DFT results

At the r²SCAN level, AlIn2Pd3Zr3 (space group Amm2, orthorhombic) shows a DOS at EF of 0.33 per eV per atom.
According to r²SCAN, AsMg2N3 (space group Cmc2_1, orthorhombic) has a total magnetic moment per atom of 0.00 μ_B/atom.
According to r²SCAN+U, CrO4VZn (space group Imma, orthorhombic) has a total magnetic moment per atom of 0.14 μ_B/atom.
At the r²SCAN+D3(BJ) level, S6SnTiZr (space group P3m1, trigonal) (-1% axial strain in the [11-20] direction) shows a lowest zone-centre optic mode frequency (negative when imaginary) of 23.94 cm^-1.